{"formula": "YInAlN3", "sg": "P3m1, no. 156", "xc": "PBEsol", "unit cell volume (Z = 1) [Å³]": 70.43, "volume per atom [Å³]": 11.74}
{"formula": "AgAl", "sg": "Amm2", "xc": "PBEsol", "unit cell volume [Å³]": 209.6, "number of formula units Z": 6}
{"formula": "Ti4ZrN4", "sg": "I4/m, no. 87", "xc": "r2SCAN", "unit cell volume [Å³]": 199.0, "number of formula units Z": 2, "volume per atom [Å³]": 11.06}
{"formula": "HfZrCN", "sg": "P3m1", "xc": "PBEsol", "unit cell volume (8 atoms) [Å³]": 96.43}
{"formula": "Mo3Pt5", "sg": "Pbam", "xc": "r2SCAN", "unit cell volume [Å³]": 243.6, "number of atoms in the cell": 16}
{"formula": "LaBiAl2O6", "sg": "Fm-3m, no. 225", "xc": "PBEsol", "unit cell volume (40 atoms) [Å³]": 426.2}
{"formula": "Ti2CoNiIr2Ga2", "sg": "P-4m2", "xc": "r2SCAN", "unit cell volume (Z = 1) [Å³]": 108.3}
{"formula": "LiCaAs", "sg": "P-6m2, no. 187", "xc": "PET-OMat-S (machine-learned potential)", "unit cell volume [Å³]": 65.19, "number of formula units Z": 1, "volume per atom [Å³]": 21.73}
{"formula": "Cd2Si2P3I3", "sg": "Cm, no. 8", "xc": "LDA", "unit cell volume [Å³]": 475.0, "number of atoms in the cell": 20}
{"formula": "HfZrSi4N6", "sg": "P3m1, no. 156", "xc": "PET-OMat-S (machine-learned potential)", "unit cell volume (12 atoms) [Å³]": 127.7, "volume per atom [Å³]": 10.64}
{"formula": "Li2AgAuSb4", "sg": "P1, no. 1", "xc": "PBEsol", "unit cell volume (Z = 1) [Å³]": 183.6}
{"formula": "NbRu5Al4", "sg": "P4/mmm, no. 123", "xc": "PET-OMat-S (machine-learned potential)", "unit cell volume [Å³]": 141.4, "number of atoms in the cell": 10}
{"formula": "GaSiO2", "sg": "P1", "xc": "r2SCAN", "unit cell volume [Å³]": 1210, "number of atoms in the cell": 80}
{"formula": "InGa4N5", "sg": "I-4m2, no. 119", "xc": "HSE06", "unit cell volume [Å³]": 242.3, "number of atoms in the cell": 20, "volume per atom [Å³]": 12.12}
{"formula": "BaHAt", "sg": "Pnma, no. 62", "xc": "r2SCAN+rVV10", "unit cell volume (Z = 4) [Å³]": 384.4}
{"formula": "CsO (cesium peroxide)", "sg": "Immm, no. 71", "xc": "MACE-MPA-0 (machine-learned potential)", "unit cell volume [Å³]": 227.2, "number of atoms in the cell": 8}